First-principles data

We ran r²SCAN on In2GaP2Bi (#156) and found that its unit cell volume is 165.7 Å³ and its number of formula units Z is 1.